Calculated properties

Formula & Space group & Method & Smallest interatomic separation [Å] \\
\hline
In2Ti2O7 & C2/m & HSE06 hybrid DFT & 1.791 \\
Cs$_{2}$H$_{5}$N & Cm & HSE06 hybrid DFT & 1.022 \\